{"compound": "Fe4CoAl5 intermetallic", "space_group": "P4/m, tetragonal", "method": "r²SCAN", "unit cell volume [Å³]": 123.1, "number of formula units Z": 1}
{"compound": "KPtIn intermetallic", "space_group": "P21/c, monoclinic", "method": "r2SCAN+rVV10", "unit cell volume (Z = 4) [Å³]": 336.1}
{"compound": "Cu2S (cuprous sulfide)", "space_group": "Pn-3m, cubic", "method": "r²SCAN", "unit cell volume [Å³]": 118.4, "number of atoms in the cell": 6}
{"compound": "KNaMnAs2O6", "space_group": "P21, monoclinic", "method": "r2SCAN+U", "unit cell volume (Z = 2) [Å³]": 372.9, "volume per atom [Å³]": 16.95}
{"compound": "CaRu2Be3 intermetallic", "space_group": "P6/mmm, hexagonal", "method": "r²SCAN", "unit cell volume (6 atoms) [Å³]": 80.94}
{"compound": "kilchoanite (tricalcium disilicate)", "method": "r²SCAN", "unit cell volume [Å³]": 1278, "number of atoms in the cell": 96}
{"compound": "Hf3Fe2In intermetallic", "space_group": "P4/mmm, tetragonal", "method": "r²SCAN", "unit cell volume [Å³]": 104.8, "number of atoms in the cell": 6}
{"compound": "Ti3WCo2", "space_group": "P4/mmm", "method": "HSE06", "unit cell volume (6 atoms) [Å³]": 83.33}
{"compound": "Bi2Si3O9", "space_group": "P63/m", "method": "r²SCAN", "unit cell volume [Å³]": 385.2, "number of formula units Z": 2, "volume per atom [Å³]": 13.76}
{"compound": "A15 V3Ir", "space_group": "Pm-3n", "method": "PBEsol", "unit cell volume [Å³]": 106.4, "number of formula units Z": 2, "volume per atom [Å³]": 13.30}
{"compound": "CdMg3SeTe3", "space_group": "Amm2, orthorhombic", "method": "PBEsol", "unit cell volume (16 atoms) [Å³]": 508.8}
{"compound": "Cs2MgGeTe2Se2", "space_group": "Cc, monoclinic", "method": "HSE06+D3", "unit cell volume (Z = 8) [Å³]": 2267}
{"compound": "LaCoAl3Si", "space_group": "Pmma", "method": "r²SCAN", "unit cell volume (Z = 2) [Å³]": 212.9}
{"compound": "SrCl2 (strontium chloride)", "space_group": "Pnnm, orthorhombic", "method": "r2SCAN+D3(BJ)", "unit cell volume (Z = 2) [Å³]": 190.9, "volume per atom [Å³]": 31.81}
{"compound": "KBaHgBi intermetallic", "space_group": "F-43m, cubic", "method": "HSE06", "unit cell volume [Å³]": 602.9, "number of formula units Z": 4}
{"compound": "Cs2CdGe3S8", "space_group": "P212121, orthorhombic", "method": "optB86b-vdW", "unit cell volume (56 atoms) [Å³]": 1562}
{"compound": "In5B2Sb7", "space_group": "R3m", "method": "MACE-MPA-0 (machine-learned potential)", "unit cell volume (hexagonal axes, Z = 3) [Å³]": 1303}
{"compound": "lanthanum zirconium copper antimonide (LaZrCu2Sb2)", "space_group": "P-3m1, trigonal", "method": "PBEsol", "unit cell volume [Å³]": 126.6, "number of atoms in the cell": 6}
{"compound": "C12H4F4I2O2", "space_group": "P-1, triclinic", "method": "rVV10", "unit cell volume [Å³]": 325.0, "number of atoms in the cell": 24, "volume per atom [Å³]": 13.54}
{"compound": "La6N4SeS", "space_group": "C2/m", "method": "r²SCAN", "unit cell volume (24 atoms) [Å³]": 507.1}
{"compound": "Au3In2Sn", "space_group": "C2/m", "method": "PBE", "unit cell volume [Å³]": 276.0, "number of formula units Z": 2}
{"compound": "Ti2Sn intermetallic", "space_group": "P63/mmc, hexagonal", "method": "MACE-MPA-0 (machine-learned potential)", "unit cell volume [Å³]": 109.2, "number of formula units Z": 2}
{"compound": "Ni2CuAl4 intermetallic", "space_group": "R3m, rhombohedral", "method": "PBEsol", "unit cell volume (hexagonal axes, Z = 3) [Å³]": 278.3}
{"compound": "CuGa2AsSe2", "space_group": "I-4m2", "method": "r²SCAN", "unit cell volume [Å³]": 265.8, "number of formula units Z": 2}